{"compound": "Ca2AuZn3Ge4", "space_group": "P-4m2", "method": "r²SCAN", "number of 5d electrons per gold atom in filled states": 9.7, "barycentre of the filled part of the Au 5d band referenced to the Fermi energy [eV]": -5.17, "number of 3d electrons per zinc atom in filled states": 9.9, "barycentre of the filled part of the Zn 3d band referenced to the Fermi energy [eV]": -7.79, "number of 4s electrons per germanium atom in filled states": 1.7, "barycentre of the filled part of the Ge 4s band referenced to the Fermi energy [eV]": -8.62}
{"compound": "Ca3Cu4Ge4", "space_group": "#71", "method": "r²SCAN", "interband ε2 at 0.5 eV": 53, "interband ε2 at 0.75 eV": 33, "interband ε2 at 1 eV": 26, "interband ε2 at 1.25 eV": 18, "interband ε2 at 1.5 eV": 12, "interband ε2 at 2 eV": 8.8}
{"compound": "Ge2N2O", "space_group": "#44", "system": "+1.6% (001) biaxial strain", "method": "SCAN0", "theoretical smallest direct gap [eV]": 5.201}
{"compound": "Ba2HfO4", "space_group": "#139", "system": "using the Ba2GeO4 cell parameters", "method": "RS-DDH", "theoretical smallest direct gap [eV]": 5.641}
{"compound": "CuP10", "space_group": "#2", "system": "point defect As_{P}, 2i site at (0.17, 0.13, 0.01), under the growth conditions most favorable for the defect", "method": "r²SCAN+rVV10 with HSE06 band edges", "formation energy E_f of the defect with charge 0 for a Fermi level at the top of the valence band [eV]": 0.00}
{"compound": "Fr2Mg2S3", "space_group": "#12", "method": "r²SCAN+rVV10", "hole effective mass along b [m0]": 0.97, "mh at 16° to the (001) plane normal [m0]": 19, "hole effective mass at 16° from the a axis [m0]": 35}
{"compound": "YMn2Si3", "space_group": "#63", "method": "r²SCAN", "Y-4d N(EF) per eV per Y atom": 0.30, "Mn-3d N(EF) per eV per Mn atom": 0.57, "Si-3p N(EF) per eV per Si atom": 0.096}
{"compound": "BaAsS3", "space_group": "P21/c", "system": "at 600 K", "method": "r²SCAN+rVV10", "upper cut-off frequency enclosing 50% of the integrated spectral thermal conductivity κ(ω) [cm^-1]": 26, "upper cut-off frequency enclosing 90% of the integrated spectral thermal conductivity κ(ω) [cm^-1]": 60}
{"compound": "Hf2ZrIrN", "space_group": "#63", "method": "r²SCAN", "rigidity modulus [GPa]": 91.8, "modulus of elasticity in tension [GPa]": 238, "Poisson's ratio ν": 0.30, "crystal density [g cm⁻³]": 13.2, "bulk modulus [GPa]": 193, "elastic anisotropy index Aᵁ": 0.38}
{"compound": "CaPuV2O8", "space_group": "I-4m2", "method": "r²SCAN", "m(Pu) [μB]": 3.55}
{"compound": "Cs3NdDy2Te6", "space_group": "#12", "method": "r²SCAN+rVV10", "electron density-of-states effective mass [m0]": 1.2, "conduction band effective density of states Nc at room temperature [cm^-3]": 3.3e+19, "E_CB2 − E_CB1 [eV]": 0.27, "hole mass [m0]": 0.54, "effective hole mass for density of states calculations [m0]": 1.1, "effective density of states in the valence band at room temperature [cm^-3]": 2.8e+19}
{"compound": "LiPt2Ag2", "space_group": "P63/mmc", "method": "r²SCAN", "total magnetic moment per atom [μB/atom]": 0.00}
{"compound": "Mg6Ga5Bi", "space_group": "#65", "method": "r²SCAN", "⟨V_Bader⟩(Mg) [Å3]": 7.1, "⟨V_Bader⟩(Ga) [Å3]": 31.0, "⟨V_Bader⟩(Bi) [Å3]": 41.3}
{"compound": "Ge0.11Sb0.12Se0.77 glass", "method": "r²SCAN+rVV10", "remark": "a learned potential made the glass", "mass per unit volume [g cm⁻³]": 4.521, "modulus of elasticity in tension [GPa]": 14.166, "mean number of nearest neighbours": 2.370, "average nearest-neighbor bond length [Å]": 2.456, "formation energy per atom [eV/atom]": -0.084}
{"compound": "Mo3WO12", "space_group": "Cm", "method": "r²SCAN", "cell volume per atom [A^3/atom]": 14.1}
{"compound": "Hf2TiO6", "space_group": "#60", "system": "temperature: 300", "method": "HSE", "BTE-calculated κ_latt in the direction of easiest heat flow at room temperature (DFT-HSE06) [W/(m K)]": 5.06, "average isotopically pure lattice thermal conductivity at room temperature (BTE, HSE06) [W/(m K)]": 4.40, "relative contribution of four-phonon processes to the scattering of heat-carrying modes at room temperature, from the Boltzmann transport equation with HSE06 [%]": 3.9, "phonon mean-free-path at a normalised accumulated thermal conductivity of 0.5 at room temperature (Peierls–Boltzmann equation, HSE06) [nm]": 34.7, "κph(300 K) along a from HSE06 Boltzmann transport calculations [W/(m K)]": 5.02, "phononic thermal conductivity κph parallel to the crystallographic b axis at room temperature from the BTE at the HSE06 level [W/(m K)]": 3.02}
{"compound": "Ba2AuO2Br", "space_group": "#166", "method": "r²SCAN+rVV10", "bulk modulus [GPa]": 48}
{"compound": "Mg2Hg2SSe3", "space_group": "P3m1", "system": "-1% biaxial strain in the (10-10) plane", "method": "PET-OMAD-S (machine-learned potential)", "cell volume per atom [A^3/atom]": 26.3}
{"compound": "RbCeNiS3", "space_group": "Cmcm", "method": "r²SCAN+rVV10", "bulk modulus [GPa]": 35}
{"compound": "monolayer GeS on AuAl2(111)", "method": "r²SCAN+rVV10", "remark": "the sheet didn't stay whole", "work of adhesion W_adh for rigid separation [J m-2]": 1.140, "vertical separation dz at the interface [Å]": 2.331, "contact work function [eV]": 4.401}
{"compound": "Li2MnNpS4", "space_group": "#10", "method": "r²SCAN", "unsigned on-site spin magnetic moment (Mn, w/ SOC) [μB]": 4.36, "unsigned on-site spin magnetic moment (Np, w/ SOC) [μB]": 2.76}
{"compound": "C15 YPt2(100) deposited on tetragonal AgAuF4(100)", "method": "r²SCAN+rVV10 with HSE06 band edges", "remark": "this method failed a lab check: a barrier's change between two metals on one substrate", "Schottky barrier Φn [eV]": 1.44, "Schottky barrier Φp [eV]": 0.86}
{"compound": "BaZrP2", "space_group": "R-3m", "method": "r²SCAN", "a [Å]": 3.993, "c [Å]": 21.74, "crystal density [g cm⁻³]": 4.822, "nearest-neighbor distance averaged over all atoms [Å]": 2.830}
{"compound": "Eu2RhAl4Ge2", "space_group": "#139", "method": "r²SCAN", "number of 5d electrons per europium atom in filled states": 1.8, "barycentre of the filled part of the Eu 5d band referenced to the Fermi energy [eV]": -2.88, "number of 4f electrons per europium atom in filled states": 6.8, "barycentre of the filled part of the Eu 4f band referenced to the Fermi energy [eV]": -0.42, "number of 4d electrons per rhodium atom in filled states": 8.5, "barycentre of the filled part of the Rh 4d band referenced to the Fermi energy [eV]": -3.34}